r²SCAN+D3(BJ) predicts that Ga2Te3Se2 (C2/m) (remark: doubtful: the cell and its end members may not have kept one structure) has an energy of mixing from Ga2Se5 and Ga2Te5 in the C2/m structure of 1.583 meV/atom.